Calculated properties

| compound | space group | functional | result |
|---|---|---|---|
| CuAlW2O8 | P2 | PBE | unit cell volume 128.0 Å³; number of atoms in the cell 12; volume per atom 10.67 Å³ |
| In2Ga2SeTe3 | Pmm2 | PBEsol | volume of the conventional unit cell 206.8 Å³; number of formula units Z 1 |
| YInTa2O8 | P2, No. 3 | PBEsol | volume of the conventional unit cell (12 atoms) 148.7 Å³ |
| Sr4SbAsBr2 | I-4m2 | PET-OMat-S (machine-learned potential) | volume of the conventional unit cell 568.4 Å³; number of formula units Z 2 |
| CuCrSnSe4 | Imma | r2SCAN | unit cell volume (28 atoms) 618.0 Å³ |
| TiTaWAg | P4mm, No. 99 | MACE-MPA-0 (machine-learned potential) | volume of the conventional unit cell (Z = 1) 68.84 Å³ |
| Zr2Co | I4/mcm, No. 140 | r2SCAN | unit cell volume 221.2 Å³; number of atoms in the cell 12; volume per atom 18.43 Å³ |
| BaCaZn2Ge2 | Imm2 | SOGGA | volume of the unit cell 572.6 Å³; number of formula units Z 4 |
| Fe2TiO5 | Cmcm, No. 63 | r2SCAN+U | unit cell volume (Z = 4) 366.7 Å³ |
| Ba5Pt2Sn | I4/mcm | SevenNet-l3i5 (machine-learned potential) | conventional cell volume 1223 Å³; number of formula units Z 4 |
| Ba2CaSeO6 | Fm-3m, No. 225 | TM | unit cell volume 553.3 Å³; number of atoms in the cell 40; volume per atom 13.83 Å³ |
| Cd5Cu | P4/mmm, No. 123 | PBEsol | unit cell volume 114.0 Å³; number of atoms in the cell 6 |
| ZrTaC2 | P4/nmm, No. 129 | r2SCAN | unit cell volume (8 atoms) 96.08 Å³; volume per atom 12.01 Å³ |
| K2TaNbO6 | R3m, No. 160 | r2SCAN | volume of the unit cell (hexagonal axes) 385.5 Å³; number of atoms in the cell 30 |
| Fe3MoO6 | R-3 | r2SCAN+U | unit cell volume (hexagonal axes) 336.9 Å³; number of atoms in the cell 30 |
| Ca5LaCo6N6 | P-4m2, No. 115 | r2SCAN | conventional cell volume 272.3 Å³; number of formula units Z 1; volume per atom 15.13 Å³ |